First-principles data

Within r²SCAN+rVV10, Au3Sn2Bi3 in Cmcm is found to have a formation enthalpy of 0.0 eV atom⁻¹.
Si vacancy in Ag2ZnSiTe4 in I-4 (in the growth that favours it most) was studied in r²SCAN+rVV10 with HSE06 band edges (remark: further charges may be stable), where its formation energy (charge +2, Fermi level at VBM) equals 1.79 eV, its formation energy (charge +1, Fermi level at VBM) equals 2.18 eV, its formation energy (charge 0, Fermi level at VBM) equals 2.37 eV, its formation energy (charge -2, Fermi level at VBM) equals 3.38 eV, its formation energy (charge -3, Fermi level at VBM) equals 4.57 eV and its formation energy (charge -4, Fermi level at VBM) equals 6.18 eV.
A Ti interstitial in Sn7Ti3O20 in Cmmm was studied in r²SCAN with HSE06 band edges (remark: further charges may be stable), where its ZPL energy for hole capture by the +3 charge state equals 2.31 eV, its Franck-Condon shift dFC for capture of a hole by a center of charge +3 equals 0.99 eV, its PL peak position for radiative hole capture by the +3 charge state equals 1.32 eV and its PL band width W(300 K) for hole capture by the +3 state equals 0.68 eV.
Within DFT (r2SCAN), CuY2Si2 in C2/m is found to have a principal EFG component Vzz at the Cu site of 1.39 ×10²¹ V/m², an electric field gradient asymmetry η at the copper nucleus of 0.23, a modulus of the copper nuclear quadrupole coupling e²Qq/h of 7.40 MHz and a highest ν_NQR(Cu) of 3.73 MHz.
Within DD-PBE0+SOC, TiGa3AlO8 in Cm (at 10 GPa) is found to have a computed Eg of 5.3 eV.
Cu3LaBa2O7 in P4mm was studied in DFT (r2SCAN), where its orbital-resolved DOS at EF for Ba 5d (eV⁻¹ per Ba atom) equals 0.006, its orbital-resolved DOS at EF for La 5d (eV⁻¹ per La atom) equals 0.002, its orbital-resolved DOS at EF for La 4f (eV⁻¹ per La atom) equals 0.003, its orbital-resolved DOS at EF for Cu 3d (eV⁻¹ per Cu atom) equals 0.16 and its orbital-resolved DOS at EF for O 2p (eV⁻¹ per O atom) equals 0.091.
N on As's site in Ti2Rh2SbAs in Pm (site 1a at 0.25 0 0.24) was studied in DD-RSH-CAM (remark: further charges may be stable), where its charge-state transition level (-1/-2) referenced to the VBM equals 0.68 eV, its charge-state transition level (-1/-2) under the CBM equals 0.68 eV, its charge-state transition level (-2/-3) referenced to the VBM equals 0.75 eV, its charge-state transition level (-2/-3) under the CBM equals 0.60 eV, its charge-state transition level (-3/-4) referenced to the VBM equals 1.14 eV and its charge-state transition level (-3/-4) under the CBM equals 0.21 eV.
Cr5Rh6Ga in Immm was studied in DFT (r2SCAN), where its plasma frequency equals 2.97 eV, its rms electron group velocity at EF equals 2.48 ×10⁵ m/s, its ρλ equals 15.0 ×10⁻¹⁶ Ω m², its minimum unscreened plasma frequency equals 2.72 eV, its highest plasma frequency ωp in any direction equals 3.18 eV and its best-axis ρλ equals 12.9 ×10⁻¹⁶ Ω m².